Task: estimate the r2SCAN+D4 result for Th2CI3 (space group C2/m).
Answer: conventional cell volume (Z = 4) 812.4 Å³

Q: What does r2SCAN meta-GGA give for Sc$_2$Si$_3$O$_9$ (space group P6$_3$/mcm)?
A: The conventional cell volume is 335.7 Å³ and the number of formula units Z is 2.

Q: What does r2SCAN meta-GGA give for Na2ThF6 (space group Immm)?
A: The conventional cell volume is 257.7 Å³, the number of atoms in the cell is 18 and the volume per atom is 14.31 Å³.

Task: estimate the DFT (PBEsol) result for fcc Ir (space group Fm-3m).
Answer: conventional cell volume (4 atoms) 56.28 Å³ and volume per atom 14.07 Å³

Q: What does r2SCAN meta-GGA give for zinc-blende ScN?
A: The conventional cell volume is 115.6 Å³, the number of formula units Z is 4 and the volume per atom is 14.46 Å³.

Task: estimate the r2SCAN meta-GGA result for RbTi$_2$SbO$_6$ (space group C2/c).
Answer: conventional cell volume 691.6 Å³ and number of atoms in the cell 40

Task: estimate the DFT (PBEsol) result for InBN$_2$ (space group P3m1).
Answer: conventional cell volume (Z = 4) 166.0 Å³ and volume per atom 10.38 Å³

Q: What does HSE06 hybrid DFT give for the barium lead hafnium oxide BaPbHf$_2$O$_6$ (space group Imm2)?
A: The conventional cell volume (Z = 2) is 289.5 Å³ and the volume per atom is 14.47 Å³.

Q: What does r2SCAN meta-GGA give for the rubidium lithium iodide RbLiI$_2$ (space group Immm)?
A: The conventional cell volume is 641.2 Å³ and the number of formula units Z is 4.

Task: estimate the r2SCAN meta-GGA result for the lithium palladium tantalum oxide Li$_{18}$PdTa$_{17}$O$_{36}$ (space group P3m1).
Answer: conventional cell volume 688.3 Å³ and number of formula units Z 1

Task: estimate the DFT (PBEsol) result for Pb2NbSnO6 (space group P4/mmm).
Answer: conventional cell volume (10 atoms) 135.5 Å³

Q: What does r2SCAN meta-GGA give for the Hf-Ti-Sn compound HfTiSn (space group P$\bar{6}$2m)?
A: The conventional cell volume is 183.6 Å³ and the number of formula units Z is 3.